DFT results

1. NbNiB2 in Pnma: r2SCAN hull distance 11 meV atom⁻¹, atomisation energy per atom 6.53 eV/atom, N(E_F) 0.43 per eV per atom, γ_band 4.04 mJ/(mol K²), density ρ 7.48 g/cm3
2. Sc2Pd3Sn2 in R3m: r2SCAN hull distance 0.0 meV atom⁻¹, atomisation energy per atom 4.72 eV/atom, N(E_F) 0.67 per eV per atom, γ_band 11.06 mJ/(mol K²), density ρ 8.00 g/cm3, formation energy with SOC -0.881 eV/atom
3. Mn2CoNi in P4/mmm: r2SCAN hull distance 23 meV atom⁻¹, atomisation energy per atom 4.20 eV/atom, N(E_F) 0.48 per eV per atom, γ_band 4.56 mJ/(mol K²), density ρ 7.89 g/cm3
4. Cs3TlMg2Cl9 in P-3m1: r2SCAN+rVV10 hull distance 50 meV atom⁻¹, atomisation energy per atom 3.40 eV/atom, N(E_F) 0.23 per eV per atom, γ_band 8.2 mJ/(mol K²), density ρ 3.85 g/cm3, formation energy with SOC -2.053 eV/atom
5. Sr3Pt3Cu in C2/m: r2SCAN hull distance 45 meV atom⁻¹, atomisation energy per atom 4.49 eV/atom, N(E_F) 0.27 per eV per atom, γ_band 4.41 mJ/(mol K²), density ρ 8.72 g/cm3, formation energy with SOC -0.682 eV/atom
6. CoGa in P21: r2SCAN hull distance 84 meV atom⁻¹, atomisation energy per atom 3.89 eV/atom, N(E_F) 0.55 per eV per atom, γ_band 2.60 mJ/(mol K²), density ρ 8.65 g/cm3
7. Y7Pd2S2 in Imm2: r2SCAN hull distance 79 meV atom⁻¹, atomisation energy per atom 5.01 eV/atom, N(E_F) 0.75 per eV per atom, γ_band 19.5 mJ/(mol K²), density ρ 5.49 g/cm3
8. UB2C in R-3m: r2SCAN hull distance 1 meV atom⁻¹, atomisation energy per atom 6.86 eV/atom, N(E_F) 0.27 per eV per atom, γ_band 2.60 mJ/(mol K²), density ρ 9.98 g/cm3, formation energy with SOC -0.500 eV/atom [measured: Sommerfeld coefficient = 35 mJ/(mol K²) (β, rhombohedral, polycrystal, C/T at 1.12 K, not extrapolated; about 10% UBC impurity, PPMS calorimetry)]
9. Ba4PbSbO8 in Cmmm: r2SCAN hull distance 24 meV atom⁻¹, atomisation energy per atom 4.96 eV/atom, N(E_F) 0.19 per eV per atom, γ_band 6.3 mJ/(mol K²), density ρ 6.81 g/cm3, formation energy with SOC -2.345 eV/atom
10. Sc3Rh2In in P4/mmm: r2SCAN hull distance 20 meV atom⁻¹, atomisation energy per atom 5.11 eV/atom, N(E_F) 0.44 per eV per atom, γ_band 6.18 mJ/(mol K²), density ρ 6.77 g/cm3
11. RhCu5 in Cmmm: r2SCAN hull distance 14 meV atom⁻¹, atomisation energy per atom 4.14 eV/atom, N(E_F) 0.43 per eV per atom, γ_band 6.12 mJ/(mol K²), density ρ 9.78 g/cm3
12. Mn6CN2 in P-31m: r2SCAN hull distance 38 meV atom⁻¹, atomisation energy per atom 4.38 eV/atom, N(E_F) 0.48 per eV per atom, γ_band 10.26 mJ/(mol K²), density ρ 6.24 g/cm3
13. Ti2Nb4C3P3 in C2/c: r2SCAN hull distance 0.0 meV atom⁻¹, atomisation energy per atom 6.69 eV/atom, N(E_F) 0.25 per eV per atom, γ_band 7.0 mJ/(mol K²), density ρ 6.22 g/cm3
14. Pd2InBi in P4/mmm: r2SCAN hull distance 91 meV atom⁻¹, atomisation energy per atom 3.58 eV/atom, N(E_F) 0.39 per eV per atom, γ_band 3.68 mJ/(mol K²), density ρ 11.41 g/cm3, formation energy with SOC -0.322 eV/atom
15. Ti2AgIn4 in I4/mmm: r2SCAN hull distance 89 meV atom⁻¹, atomisation energy per atom 3.25 eV/atom, N(E_F) 0.37 per eV per atom, γ_band 6.02 mJ/(mol K²), density ρ 7.22 g/cm3
16. SrAg2 in P6/mmm: r2SCAN hull distance 15 meV atom⁻¹, atomisation energy per atom 2.78 eV/atom, N(E_F) 0.37 per eV per atom, γ_band 2.58 mJ/(mol K²), density ρ 6.30 g/cm3
17. ThRe4Si2 in Pnnm: r2SCAN hull distance 0.0 meV atom⁻¹, atomisation energy per atom 7.03 eV/atom, N(E_F) 0.38 per eV per atom, γ_band 6.23 mJ/(mol K²), density ρ 14.62 g/cm3, formation energy with SOC -0.517 eV/atom
18. Sc2ZrPd3 in Cmmm: r2SCAN hull distance 39 meV atom⁻¹, atomisation energy per atom 5.13 eV/atom, N(E_F) 0.81 per eV per atom, γ_band 11.40 mJ/(mol K²), density ρ 7.63 g/cm3
19. Sr3Al2Ge4 in C2/m: r2SCAN hull distance 0.0 meV atom⁻¹, atomisation energy per atom 3.71 eV/atom, N(E_F) 0.019 per eV per atom, γ_band 0.36 mJ/(mol K²), density ρ 4.56 g/cm3
20. Zr2NbGa2 in P4/mbm: r2SCAN hull distance 50 meV atom⁻¹, atomisation energy per atom 5.25 eV/atom, N(E_F) 0.73 per eV per atom, γ_band 8.55 mJ/(mol K²), density ρ 7.28 g/cm3
21. Ca4Zn in P-421c: r2SCAN hull distance 37 meV atom⁻¹, atomisation energy per atom 2.03 eV/atom, N(E_F) 0.77 per eV per atom, γ_band 9.10 mJ/(mol K²), density ρ 2.09 g/cm3
22. Ca2IrSi in R3m: r2SCAN+rVV10 hull distance 61 meV atom⁻¹, atomisation energy per atom 4.85 eV/atom, N(E_F) 0.75 per eV per atom, γ_band 7.04 mJ/(mol K²), density ρ 4.54 g/cm3, formation energy with SOC -0.632 eV/atom
23. MgZn3Ga in P21/m: r2SCAN hull distance 70 meV atom⁻¹, atomisation energy per atom 1.83 eV/atom, N(E_F) 0.22 per eV per atom, γ_band 2.60 mJ/(mol K²), density ρ 5.75 g/cm3
24. La2Au4Al3Sn in P-4m2: r2SCAN hull distance 19 meV atom⁻¹, atomisation energy per atom 4.34 eV/atom, N(E_F) 0.49 per eV per atom, γ_band 11.6 mJ/(mol K²), density ρ 9.72 g/cm3, formation energy with SOC -0.811 eV/atom
25. PaMnAsO in P4/nmm: r2SCAN hull distance 0.0 meV atom⁻¹, atomisation energy per atom 5.74 eV/atom, N(E_F) 0.70 per eV per atom, γ_band 6.60 mJ/(mol K²), density ρ 9.72 g/cm3, formation energy with SOC -1.928 eV/atom
26. ZrTaNb2Co2 in Fmm2: r2SCAN hull distance 81 meV atom⁻¹, atomisation energy per atom 6.09 eV/atom, N(E_F) 0.94 per eV per atom, γ_band 13.26 mJ/(mol K²), density ρ 9.99 g/cm3, formation energy with SOC -0.099 eV/atom
27. SrGa2Si2 in P-3m1: r2SCAN hull distance 114 meV atom⁻¹, atomisation energy per atom 3.63 eV/atom, N(E_F) 0.16 per eV per atom, γ_band 1.90 mJ/(mol K²), density ρ 4.19 g/cm3
28. Y2FeSn2 in C2/m: r2SCAN hull distance 117 meV atom⁻¹, atomisation energy per atom 4.45 eV/atom, N(E_F) 0.54 per eV per atom, γ_band 6.35 mJ/(mol K²), density ρ 6.47 g/cm3, formation energy with SOC -0.567 eV/atom
29. Sc5MgAu6 in Immm: r2SCAN hull distance 7 meV atom⁻¹, atomisation energy per atom 4.36 eV/atom, N(E_F) 0.54 per eV per atom, γ_band 15.2 mJ/(mol K²), density ρ 10.35 g/cm3, formation energy with SOC -0.857 eV/atom
30. LaY2HfN4 in P2/m: r2SCAN hull distance 104 meV atom⁻¹, atomisation energy per atom 6.48 eV/atom, N(E_F) 0.16 per eV per atom, γ_band 2.96 mJ/(mol K²), density ρ 7.82 g/cm3, formation energy with SOC -1.769 eV/atom
31. YIr6Ge4 in P-6m2: r2SCAN hull distance 3 meV atom⁻¹, atomisation energy per atom 6.21 eV/atom, N(E_F) 0.32 per eV per atom, γ_band 8.2 mJ/(mol K²), density ρ 14.78 g/cm3, formation energy with SOC -0.506 eV/atom
32. Zr5Mn4Zn in P4/mmm: r2SCAN hull distance 105 meV atom⁻¹, atomisation energy per atom 4.35 eV/atom, N(E_F) 0.63 per eV per atom, γ_band 14.9 mJ/(mol K²), density ρ 6.53 g/cm3